| formula | symmetry | system | method | electronic heat capacity coefficient [mJ/(mol K²)] | measured |
|---|---|---|---|---|---|
| Co3Ni2Cu2 | R3m | - | PBEsol+DMFT | 104.65 | - |
| CoAl12 | Im-3 | (001) facet, t_film = 3.7 Å | PBEsol+DMFT | 11.08 | - |
| NbWZr2S8 | P3m1 | P = 1.5 GPa | PBEsol+DMFT | 7.79 | - |
| CuClI | P1 | ordering with P1 symmetry, 62% of pairs unlike | PBEsol+DMFT | 1.758 | - |
| Ti3S2Se4 | P-3m1 | - | PBEsol+DMFT | 4.518 | - |
| MoV2N | P4/nmm | - | PBEsol+DMFT | 7.620 | - |
| TiSi | P4/mmm | - | PBEsol+DMFT | 2.720 | - |
| V4CuTe8 | F-43m | - | PBEsol+DMFT | 128.05 | - |
| Mn4PdFe | Amm2 | - | PBEsol+DMFT | 36.876 | - |
| Cr3Al | Pm-3n | - | PBEsol+DMFT | 8.528 | - |
| TaCr2 | I4_1/amd | - | PBEsol+DMFT | 8.760 | - |
| Ni5LiP | P4/mmm | - | PBEsol+DMFT | 29.820 | - |
| Ca2PdNiZn | Imm2 | P = 5 GPa | PBEsol+DMFT | 5.935 | - |
| Nb3Pd | P4/mmm | - | PBEsol+DMFT | 10.152 | - |
| V6O | P-31m | - | PBEsol+DMFT | 35.119 | - |
| Sr2Cu3O5 | Immm | (001) in-plane biaxial strain of -2.25% | PBEsol+DMFT | 54.40 | - |
| LaYTi2O6 | P4/mmm | - | PBEsol+DMFT | 13.19 | - |
| Ba3NiRu2Ir3As6 | F222 | - | PBEsol+DMFT | 22.47 | - |
| PtVMoTe6 | Cm | - | PBEsol+DMFT | 9.279 | - |
| Ti3Ir2Ga3 | P-62m | - | PBEsol+DMFT | 6.608 | - |
| Ni3AuC | R-3m | - | PBEsol+DMFT | 31.305 | - |
| α-Ti3C2Si | - | - | PBEsol+DMFT | 6.486 | Sommerfeld coefficient 5.208 mJ/(mol K²) |
| CoCuAl | I4mm | under uniaxial strain of +1.5% in the [100] direction | PBEsol+DMFT | 4.002 | - |
| TiMoSi4 | C2/m | (100) facet, t_film = 13.5 Å | PBEsol+DMFT | 9.264 | - |
| YCo2Ge2 | I4/mmm | - | PBEsol+DMFT | 9.650 | - |
| Co3NiCu2 | P-6m2 | (11-20) facet, t_film = 3.7 Å | PBEsol+DMFT | 207.06 | - |
| LaFe | Cmcm | in the LaPd lattice | PBEsol+DMFT | 35.04 | - |
| TaNbSi4 | Cm | - | PBEsol+DMFT | 9.252 | - |
| CuNb2S5O | P1 | under uniaxial strain of +4.5% in the [010] direction | PBEsol+DMFT | 7.110 | - |
| LaNi4Al2 | I4/mmm | - | PBEsol+DMFT | 14.392 | - |
| NiGe2 | C2/m | +3% uniaxial strain along [100], other dimensions held | PBEsol+DMFT | 2.673 | - |
| orthorhombic LaTiO3 | - | +4.5% shear deformation between [010] and [001] | PBEsol+DMFT | 11.975 | - |